DFT results

According to DFT (r2SCAN), In4SiGe3O14 (space group No. 1) (remark: doubtful: the cell isn't fully relaxed) has a volume of the conventional unit cell of 277.1 Å³, a number of formula units Z of 1 and a volume per atom of 12.60 Å³.
At the DFT (r2SCAN) level, KBaVP2 (space group C2/m) shows a volume of the conventional unit cell of 552.6 Å³ and a number of atoms in the cell of 20.
According to DFT (r2SCAN), 2H-MoTe2 (space group No. 194) has a volume of the conventional unit cell of 162.1 Å³, a number of formula units Z of 2 and a volume per atom of 27.01 Å³.
At the LAK level, SiO2 (space group P6322) shows a volume of the conventional unit cell (12 atoms) of 186.2 Å³.
At the DFT (r2SCAN) level, La2Zn (space group No. 62) shows a volume of the conventional unit cell (Z = 4) of 353.6 Å³.
At the rigid-ion Morse (force field) level, TiSnSi2O8 (space group No. 47) shows a volume of the conventional unit cell (12 atoms) of 117.3 Å³ and a volume per atom of 9.777 Å³.
At the DFT (r2SCAN) level, Sc3Rh2Si4 (space group No. 12) shows a volume of the conventional unit cell of 295.6 Å³ and a number of formula units Z of 2.
At the DFT-PBEsol level, RaAlO6I (space group No. 149) shows a volume of the conventional unit cell (9 atoms) of 133.7 Å³.
At the DFT (r2SCAN) level, LiSrAlF6 (LiSAF) shows a volume of the conventional unit cell (18 atoms) of 228.2 Å³.
According to r²SCAN+rVV10, Pt2Se (space group R-3m) has a volume of the conventional unit cell (hexagonal axes, Z = 6) of 343.3 Å³.
At the DFT-PBEsol level, Fr4NaLi3Te4 (space group No. 121) shows a volume of the conventional unit cell of 870.3 Å³ and a number of formula units Z of 2.
At the r²SCAN+rVV10 level, PtMo2Se4Te2 (space group No. 156) shows a volume of the conventional unit cell (9 atoms) of 211.0 Å³.
At the rev-vdW-DF2 level, CdI2-type NiO2 (remark: doubtful: it relaxed to a cell whose proportions differ from the given one's by over 8%) shows a volume of the conventional unit cell of 29.52 Å³ and a number of atoms in the cell of 3.
According to DFT (r2SCAN), CaCN2 (space group No. 166) has a volume of the conventional unit cell (hexagonal axes) of 174.7 Å³ and a number of atoms in the cell of 12.
At the DFT (LDA) level, spinel MnCr2S4 (space group No. 227) shows a volume of the conventional unit cell (56 atoms) of 910.0 Å³.
According to r²SCAN0, InN has a volume of the conventional unit cell of 60.92 Å³ and a number of formula units Z of 2.